First-principles data

r2SCAN+rVV10 run on Ge2AsTe4 [C2/m] finished: colour parameter L* = 84, redness (a*) = -2, b* = 2, C* (CIELAB color) = 2
r2SCAN+U run on perovskite neodymium chromite (remark: without LO-TO splitting) finished: highest phonon wavenumber at q = 0 (without LO–TO splitting) = 721 cm^-1
r²SCAN run on Os electrode on a-HfO2 (remark: a learned potential made the glass; this method failed a lab check: effective work function on HfO₂) finished: effective work function (EWF) = 4.40 eV
r2SCAN+rVV10 run on K2CdBrCl3 [Immm] finished: 3p orbital population per Cl atom (occupied states) = 5.7, occupied Cl 3p band center relative to the valence band maximum = -1.15 eV